Computed values

* InP$_{0.6875}$As$_{0.3125}$–Al$_{0.5625}$In$_{0.4375}$As heterointerface, coherently strained to (001)-oriented InP: HSE06 + SOC electron barrier from the first layer into the second 0.467 eV, hole barrier from the first layer into the second 0.041 eV, calculated first layer's gap 1.020 eV, calculated second layer's gap 1.528 eV
* Zn$_{2}$Rh$_{4}$FeGe [P4/mmm]: r2SCAN reflectance (450 nm) 56 %, reflectance (550 nm) 53 %, reflectance (633 nm) 54 %, reflectance (650 nm) 54 %
* Ta$_{2}$Si$_{3}$C$_{4}$Ge [I$\bar{4}$m2], -4.5% (110) biaxial strain: PET-OMat-S (machine-learned potential) (remark: without LO-TO splitting) highest zone-center phonon 740 cm-1
* CrHfSi [P$\bar{6}$2m]: r2SCAN + SOC magnetic anisotropy constant -1.20 MJ/m³, magnetic anisotropy energy -0.35 meV per magnetic atom, spin magnetisation 0.45 T
* In2AlPAs2 [Pm], +2% uniaxial strain along [001]: PBEsol energy relative to the unstrained cell 3.296 meV/atom, uniaxial stress, positive in tension 2.100 GPa
* Al$_{2}$PtY(001) surface [Cmcm], top layer Al, then YPt: r2SCAN outer atoms move out from slab middle (Al) -0.13 Å
* TaSr$_{2}$TlO$_{6}$ [P2$_{1}$/c]: r2SCAN formation energy -2.7 eV/atom
* fluorite-type PtAl2 [Fm-3m], +2.25% shear strain between [001] and [110]: mBEEF density of states within about 0.2 eV of the Fermi level 0.377 states/eV per atom, mean Fermi velocity 10.28 10⁵ m/s, energy relative to the unstrained cell 1.570 meV/atom, shear stress 1.276 GPa
* Sn$_{7}$S$_{2}$Se$_{2}$Te$_{3}$ [C2/m], uniaxially strained by -1.5% along [100]: PBEsol lattice constant a 18.47 Å, lattice constant b 4.277 Å, lattice constant c 10.41 Å, density 6.253 g/cm³, mean distance to the nearest neighbour 2.932 Å, shortest distance from Sn to its first shell of neighbours 2.865 Å
* film of cubic CaSe(100) on cubic CuI(100): r2SCAN+rVV10 with HSE06 band edges valence offset (film less substrate) -0.612 eV, conduction offset (film less substrate) -0.322 eV
* Y$_{3}$VO$_{8}$H$_{3}$ [P2$_{1}$/m]: r2SCAN+U magnetisation 0.072 T
* Sr2CrSbO6 [C2/m], spins up-up-down: HSE06 calculated band gap 3.3 eV
* Ac$_{2}$PbS$_{4}$ [I$\bar{4}$2d]: r2SCAN+rVV10 electrons per atom (filled shells, Pb 6s) 1.9, band centre from the valence band top (filled shells, Pb 6s) -6.40 eV, electrons per atom (filled shells, Pb 6p) 1.4, electrons per atom (filled shells, Ac 6d) 1.8, electrons per atom (filled shells, Ac 5f) 0.5, band centre from the valence band top (filled shells, Ac 5f) -2.93 eV
* Mg$_{3}$Sr$_{2}$O$_{5}$ [Cmcm]: r2SCAN density 4.20 g/cm³, energy above competing phases 72 meV/atom, cohesive energy 5.19 eV/atom
* C$_{14}$H$_{14}$Cl$_{2}$CuN$_{2}$ [P$\bar{1}$]: r2SCAN+rVV10 electrons per atom (filled shells, N 2p) 3.5, band centre from the valence band top (filled shells, N 2p) -5.18 eV, electrons per atom (filled shells, H 1s) 0.7, band centre from the valence band top (filled shells, H 1s) -5.43 eV, electrons per atom (filled shells, Cu 3d) 9.3, band centre from the valence band top (filled shells, Cu 3d) -2.26 eV
* SrCu2Zn [Pmmn]: r2SCAN quadrupole coupling size (Cu) 30.6 MHz, highest NQR line (Cu) 15.4 MHz, field gradient Vzz (Zn) 6.08 ×10²¹ V/m², field gradient's asymmetry (Zn) 0.35, quadrupole coupling size (Zn) 17.9 MHz, highest NQR line (Zn) 5.26 MHz